DFT results

When calcium cobalt vanadium oxide (CaCo3V4O12) (P1) is calculated with r²SCAN+U, the isochoric heat capacity (50 K) is 46 J/(mol K), the isochoric heat capacity (100 K) is 144 J/(mol K), the isochoric heat capacity (200 K) is 302 J/(mol K), the isochoric heat capacity (298 K) is 384 J/(mol K), the isochoric heat capacity (600 K) is 464 J/(mol K) and the isochoric heat capacity (1000 K) is 486 J/(mol K).
When cesium cobalt plutonium oxide (Cs2CoPu3O12) (R-3m) is calculated with DFT-r2SCAN, the energy above hull is 81 meV/atom, the cohesive energy is 5.09 eV/atom, the states at Fermi level is 0.06 per eV per atom, the unenhanced Sommerfeld coefficient is 2.5 mJ/(mol K²), the density is 6.80 g/cm³ and the formation energy with spin-orbit coupling is -2.424 eV/atom.
We ran r²SCAN, harmonic, at constant volume on barium copper scandium oxide (Ba2CuScO4) (P4/mmm) and found that its harmonic heat capacity at 298 K by r2SCAN is 168.8 J/(mol K).
We ran DFT-r2SCAN on silver chromium titanium sulfide (AgCrTiS4) (I2_12_12_1) and found that its isochoric heat capacity (50 K) is 37.8 J/(mol K), its isochoric heat capacity (100 K) is 87.5 J/(mol K), its isochoric heat capacity (200 K) is 140.0 J/(mol K), its isochoric heat capacity (298 K) is 156.8 J/(mol K), its isochoric heat capacity (600 K) is 170.1 J/(mol K) and its isochoric heat capacity (1000 K) is 172.9 J/(mol K).